{"formula": "PrRh3Ge7", "sg": "P-421m", "xc": "DFT-r2SCAN", "E_f [eV per atom]": -0.45}
{"formula": "CaCdN", "sg": "P4/nmm", "xc": "DFT-r2SCAN", "atomic volume [Å³/atom]": 17.6}
{"formula": "In2GaAlO6", "sg": "P-6m2", "case": "at 8 GPa", "xc": "DFT-r2SCAN", "calculated band-gap energy [eV]": 2.80}
{"formula": "AgS2", "sg": "Pnnm", "xc": "DFT-r2SCAN", "lowest principal plasma energy [eV]": 4.44, "solar absorption efficiency of a flat surface [%]": 46, "visible light transmission (VLT) at 200 nm film thickness [%]": 7}
{"formula": "rocksalt calcium sulphide", "case": "under biaxial strain of -1.5% in the (001) plane", "xc": "DFT-PBEsol", "hole effective mass (harmonic mean over directions) [m_0]": 0.464, "shear modulus (VRH average) [GPa]": 44.39, "E_Hill [GPa]": 109.5, "strain energy [meV atom⁻¹]": 5.180, "average in-plane stress (tensile positive) [GPa]": -2.558}
{"formula": "CsScF4", "sg": "P4/mbm", "xc": "r2SCAN+rVV10", "E_f [eV per atom]": -3.94}
{"formula": "Au2ZrAl", "sg": "Fm-3m", "xc": "DFT-r2SCAN", "atomic volume [Å³/atom]": 18.1}
{"formula": "NaAgIn4Sn", "sg": "P4/mmm", "xc": "DFT-PBEsol", "calculated band-gap energy [eV]": 0.00}